Computed values

compound; symmetry; system; theory; phonon thermal conductivity in the a direction inside one 100 nm grain [W/m·K]; b-axis lattice thermal conductivity of a single 100 nm grain [W/m·K]; κL along c in a single 100 nm grain [W/m·K]
Cd4TeSe3; R3m; at 300 K; r²SCAN+rVV10; 2.2; 2.2; 1.6
BiSr₃O₃Cl₃; Pnma; at 300 K; DFT-r2SCAN; 1.1; 1.1; 0.57
Ca2GeO4; Fddd; at 300 K; DFT-r2SCAN; 4.5; 5.2; 5.3
Th3N4; R-3m; at 300 K; DFT-r2SCAN; 4.2; 4.2; 2.8
Zn₅Te₄Se; P3m1; at 300 K; r²SCAN+rVV10; 5.3; 5.3; 2.9
CrAsO₄; Pnma; at 300 K; r²SCAN+U; 8.8; 11; 9.2
SrVO₅P; C2/c; at 600 K; r²SCAN+U; 2.0; 1.9; 2.4
HgCuAgSiS₄; I-4; at 300 K; DFT-r2SCAN; 0.72; 0.72; 0.43
BaBiO(AsO4); P-1; at 600 K; DFT-r2SCAN; 1.1; 1.3; 0.96
scandium selenide ScSe₂; C2/m; at 600 K; DFT-r2SCAN; 1.9; 1.6; 2.1
strontium lanthanum gallium oxide SrLaGaO₄; I4mm; at 300 K; DFT-r2SCAN; 2.9; 2.9; 2.5
silver copper scandium oxide AgCuSc₂O₄; P-6m2; at 600 K; DFT-r2SCAN; 6.0; 6.0; 7.4
Ca₂Sr₂Sb₂O; I4/mmm; at 600 K; r²SCAN+rVV10; 2.1; 2.1; 0.73
lanthanum molybdenum oxide La₅Mo₂O₁₂; P1; at 600 K; r²SCAN+U; 1.9; 2.2; 1.7
Ca5N2S2; C2/m; at 300 K; DFT-r2SCAN; 2.8; 3.2; 2.6
PtPdTeO₆; P-31c; at 300 K; DFT-r2SCAN; 10; 10; 5.0
silver cadmium indium sulfide AgCd₂InS₄; I-42m; at 300 K; r²SCAN+rVV10; 1.3; 1.3; 1.4
Ba2YAlO5; P21/c; at 600 K; DFT-r2SCAN; 1.1; 1.3; 1.0
GeS; P21/m; at 600 K; r²SCAN+rVV10; 1.4; 3.3; 0.82
calcium manganese selenide CaMnSe₂; R-3m; at 600 K; DFT-r2SCAN; 1.1; 1.1; 1.3
BiSe2; C2/m; at 600 K; r²SCAN+rVV10; 0.49; 1.3; 0.52
calcium iron fluoride CaFeF₅; P2₁/c; at 300 K; r²SCAN+U; 1.5; 1.6; 1.7
GdKGeS₄; P2₁; at 600 K; r²SCAN+rVV10; 0.73; 0.61; 0.36
MoW₃Se₂S₆; P3m1; at 300 K; r²SCAN+rVV10; 38; 38; 0.28